DFT results

HSE06@PBE gives the (10-10) surface plane of PbCdSSe (space group P63mc) (film thickness 3.6 Å) a computed energy gap of 2.09 eV.
r²SCAN predicts that LiAg3SeS (space group P-6m2) has a density ρ of 5.87 g/cm^3, an E_hull (compound itself excluded from the hull) of 69 meV atom⁻¹ and a crystal binding energy relative to isolated atoms of 3.02 eV atom⁻¹.